Simulation summary

We ran PBEsol on tetragonal FePt₂ [I4/mmm] and found that its net magnetisation per formula unit is 3.57 μ_B.
When InMoO4 [Cmmm] is calculated with r²SCAN+U (remark: the magnetic order is undecided), the net magnetisation per formula unit is 1.00 μ_B.
We ran r²SCAN on CsBaP [Pnma] and found that its net magnetisation per formula unit is 0.00 μ_B.
When trigonal Y₄Ge [P-3m1] is calculated with r²SCAN (remark: the magnetic order is undecided), the net magnetisation per formula unit is 0.00 μ_B.
We ran r²SCAN on Si2BAs [I-42d] and found that its net magnetisation per formula unit is 0.00 μ_B.
When rhombohedral KHoS₂ [R-3m] is calculated with PBEsol (remark: not the ground state), the net magnetisation per formula unit is 4.0 μ_B.
We ran r²SCAN+rVV10 on tetragonal Ti₈Fe₆IrRh [I4/mmm] (remark: doubtful; another spin order may be lower) and found that its net magnetisation per formula unit is 1.89 μ_B.
We ran r²SCAN+rVV10 on ThTl2PbPo4 [P2/m] and found that its net magnetisation per formula unit is 0.00 μ_B.
We ran r²SCAN on triclinic TlNbO₃ (thallium niobate) [P1] and found that its net magnetisation per formula unit is 0.00 μ_B.
When tetragonal DyAg₂Al₂ [P4/nmm] is calculated with r²SCAN (remark: 4f moments left out), the net magnetisation per formula unit is 0.00 μ_B.
When CaNi4Ge3 [P4/mmm] is calculated with r²SCAN, the net magnetisation per formula unit is 0.00 μ_B.
We ran r²SCAN on Ti5TaCo6 [Cmmm] (remark: doubtful: two programs disagree under PBEsol) and found that its net magnetisation per formula unit is 6.41 μ_B.